First-principles data

MgGe(PO4)2 in C2/m by r2SCAN -> Fröhlich α (electrons) 2.37, E_b (electron polaron) 189 meV, m*_pol (electron) 0.96 m_0, mean LO phonon frequency ω_LO 77 meV